With PBEsol, we obtain for rock-salt HfN (Fm-3m) a unit cell volume of 90.93 Å³ and a number of atoms in the cell of 8. Calculations on Ag₄Tl₄S₆TeSe (P1, #1) with PET-MAD-S 1.6 (machine-learned potential) yield a unit cell volume of 432.0 Å³ and a number of formula units Z of 1. With r²SCAN, we obtain for MgS (P4₂/mnm, #136) a unit cell volume of 188.2 Å³ and a number of formula units Z of 4. Calculations on C₁₂H₁₂N₂Te₂ (P-1, #2) with r²SCAN+D3(BJ)-ATM+SOC yield a unit cell volume (28 atoms) of 319.8 Å³. With PBE, we obtain for BiOF (P4mm) a unit cell volume (18 atoms) of 292.3 Å³ and a volume per atom of 16.24 Å³. With r²SCAN, we obtain for YGaAl (Pnma) a unit cell volume of 245.6 Å³, a number of formula units Z of 4 and a volume per atom of 20.47 Å³. Calculations on SrCaRh4 (P-3m1) with r²SCAN yield a unit cell volume of 219.0 Å³, a number of formula units Z of 2 and a volume per atom of 18.25 Å³. Calculations on Zn₃MnS₄ (P3m1, #156) with r²SCAN yield a unit cell volume of 160.4 Å³ and a number of atoms in the cell of 8. Calculations on GeMoAsTe2 (P-3m1) with rev-vdW-DF2 yield a unit cell volume (10 atoms) of 250.4 Å³ and a volume per atom of 25.04 Å³. With r²SCAN, we obtain for Ag₂CuAsSe₄ (I-4, #82) a unit cell volume (16 atoms) of 389.1 Å³. Calculations on Ba2InSbSe5 (Cmc21) with AM05 yield a unit cell volume of 1068 Å³, a number of atoms in the cell of 36 and a volume per atom of 29.68 Å³. Calculations on B2 RuAl (Pm-3m) with revPBE yield a unit cell volume of 27.41 Å³, a number of formula units Z of 1 and a volume per atom of 13.71 Å³. With r²SCAN+D3(BJ), we obtain for C4H10N2Se4 (P21/c) a unit cell volume (40 atoms) of 479.1 Å³. Calculations on Sr3CuAg2As3 (R32) with HSE06 yield a unit cell volume (hexagonal axes) of 664.4 Å³ and a number of atoms in the cell of 27. Calculations on Pt₃Cd (P4/mmm, #123) with r²SCAN yield a unit cell volume of 64.36 Å³ and a number of atoms in the cell of 4. With optB88-vdW, we obtain for Ag2InGaS4 (I-4) a unit cell volume of 381.9 Å³ and a number of formula units Z of 2.